| compound | space group | case | functional | result |
|---|---|---|---|---|
| Li2MgNiF6 | R3 | - | r2SCAN+U | total magnetic moment per atom 0.20 μ_B/atom |
| AuSn2Se | R-3m, rhombohedral | 119Sn Mössbauer spectrum | r2SCAN+rVV10 | Sn isomer shift relative to CaSnO3 or SnO2 2.75 mm/s; quadrupole splitting ΔEQ of Sn -0.12 mm/s; Sn-site Vzz 1.49 ×10²¹ V/m²; EFG asymmetry (Sn) 0.00 |
| Ba2ScSnO6 | Fm-3m, cubic | - | r2SCAN | electronic density of states at the Fermi level N(EF) 0.53 per eV per atom |
| TlPbInBr6 | P-31c, trigonal | - | r2SCAN+rVV10 | In–Br nearest-neighbor distance 2.70 angstrom; Pb–Br nearest-neighbor distance 3.03 angstrom; Tl–Br nearest-neighbor distance 3.26 angstrom |